DFT results

| Compound | Case | Theory | Remark | Standard deviation over sites of the transition level above valence band (+1/0) [eV] |
|---|---|---|---|---|
| amorphous La40O60 (at.%) | Lu_La center | HSE | this method failed its lab check; a learned potential made the glass | 0.35 |